Computed values

compound; symmetry; case; theory; remark; result; expt.
Sr2AgAu6Si; C2/m; -; DFT-r2SCAN; -; calculated band gap including spin-orbit coupling 0.00 eV; -
TaCoTe2; P21/c; -; r2SCAN+rVV10; -; calculated band gap including spin-orbit coupling 0.00 eV; -
Sn4ZnRh3Sr2; P-4m2; -; DFT-r2SCAN; -; calculated band gap including spin-orbit coupling 0.00 eV; -
Ba0.5Sr0.5Bi2Ta2O9; I4/mmm; chemically disordered alloy; DFT-HSE06; The cell didn't keep the structure that is given, since the atoms of one kind of site moved 0.47 Å together, so its values are those of a distorted form; "calculated band gap including spin-orbit coupling 3.33 eV; calculated minimum direct energy gap 3.88 eV"; -
Ba2Au3In4Ga; P-4m2; -; DFT-r2SCAN; -; calculated band gap including spin-orbit coupling 0.00 eV; -
MnNbTa4; P4/mmm; -; DFT-r2SCAN; -; calculated band gap including spin-orbit coupling 0.00 eV; -
YSbS; P4/nmm; -; DFT-HSE06; -; calculated band gap including spin-orbit coupling 0.00 eV; -
AuCu3Ge; Cmcm; -; DFT-r2SCAN; -; calculated band gap including spin-orbit coupling 0.00 eV; -
Co2PtAl3; P4/mmm; -; DFT-r2SCAN; -; calculated band gap including spin-orbit coupling 0.00 eV; -
Y5Si2Sb2; Cmce; -; r2SCAN+rVV10; -; calculated band gap including spin-orbit coupling 0.00 eV; -
Bi2SnAu; P4/nmm; -; r2SCAN+rVV10; -; calculated band gap including spin-orbit coupling 0.00 eV; -
AuY5Sb2; Pnma; -; r2SCAN+rVV10; -; calculated band gap including spin-orbit coupling 0.00 eV; -
U3BaCs4S12; Im-3m; -; r2SCAN+rVV10; -; calculated band gap including spin-orbit coupling 0.36 eV; -
In4PtPd3Sr2; P-4m2; -; DFT-r2SCAN; -; calculated band gap including spin-orbit coupling 0.00 eV; -
Au2CuTa; P4mm; -; DFT-r2SCAN; -; calculated band gap including spin-orbit coupling 0.00 eV; -
Ir4Zr3Sc; Pmmm; -; DFT-r2SCAN; -; calculated band gap including spin-orbit coupling 0.00 eV; -
Ti16Ge7WO48; P222; -; DFT-HSE06; -; "calculated band gap including spin-orbit coupling 1.34 eV; ρ_calc 2.59 g cm⁻³; energy above the convex hull of competing phases 82 meV/atom"; -
Ga4Au3NiY2; P-4m2; -; DFT-r2SCAN; -; calculated band gap including spin-orbit coupling 0.00 eV; -
Ca0.25Sr0.75SiO3; P-1; random alloy; DFT-HSE06; -; "calculated band gap including spin-orbit coupling 6.25 eV; calculated band gap bowing parameter 0.25 eV"; -
MnTl2LiI6; P-1; -; r2SCAN+U+rVV10; -; calculated band gap including spin-orbit coupling 0.00 eV; -
Au; R-3m; -; DFT-r2SCAN; -; calculated band gap including spin-orbit coupling 0.00 eV; Au (phase not stated): band gap 0 eV (a metal, no gap)
Cd4Sr4SbAs3F4; P4mm; -; DFT-HSE06; -; calculated band gap including spin-orbit coupling 1.49 eV; -
Pt4Ta3; I4/mmm; -; DFT-r2SCAN; -; calculated band gap including spin-orbit coupling 0.00 eV; -
BiRh5Mg6; Immm; -; DFT-r2SCAN; -; calculated band gap including spin-orbit coupling 0.00 eV; -